DFT results

Task: estimate the r²SCAN result for HfVFeC (space group I4mm, tetragonal).
Answer: total spin moment 0.7 μB per formula unit

Q: What does r2SCAN+rVV10 give for InS (space group R-3m, rhombohedral)?
A: The total spin moment is 0.00 μB per formula unit.

Q: What does r²SCAN give for LaY2N3 (space group I4/mmm, tetragonal)?
A: The total spin moment is 0.00 μB per formula unit.

Q: What does r²SCAN give for Sr4Tc5O15 (space group R-3m, rhombohedral)?
A: The total spin moment is 0.00 μB per formula unit.

Q: What does r²SCAN give for BeAl2O4 (space group P21/m)?
A: The total spin moment is 0.00 μB per formula unit.

Q: What does r²SCAN give for BiRhTe (space group Pca21)?
A: The total spin moment is 0.00 μB per formula unit.

Q: What does r²SCAN give for Ba2Pd3Ge (space group R-3m, rhombohedral)?
A: The total spin moment is 0.00 μB per formula unit.

Q: What does revTPSS give for CrNi4 (space group I4/m, tetragonal)?
A: The total spin moment is 0.00 μB per formula unit.

Task: estimate the GGA-PBEsol result for ZrCrN2 (space group P-3m1, trigonal) (remark: not the ground state).
Answer: total spin moment 2.32 μB per formula unit

Q: What does r2SCAN+rVV10 give for BiTa6O10(AsO4)5 (space group P-4, tetragonal)?
A: The total spin moment is 0.00 μB per formula unit.

Q: What does GGA-PBEsol give for LiCaC2N (space group Cmc2_1, orthorhombic)?
A: The total spin moment is 0.00 μB per formula unit.

Q: What does r2SCAN+rVV10 give for ThPd2H (space group I4/mmm)?
A: The total spin moment is 0.00 μB per formula unit.

Q: What does r2SCAN+rVV10 give for MgCdGe2AsP3 (space group P1, triclinic)?
A: The total spin moment is 0.00 μB per formula unit.

Q: What does r2SCAN+rVV10 give for InSb (space group P-3m1)?
A: The total spin moment is 0.00 μB per formula unit.

Task: estimate the GGA-PBEsol result for LaCuAsP (space group P4/nmm, tetragonal).
Answer: total spin moment 0.00 μB per formula unit

Q: What does r2SCAN+rVV10 give for Ge2SeS (space group R3m, rhombohedral)?
A: The total spin moment is 0.00 μB per formula unit.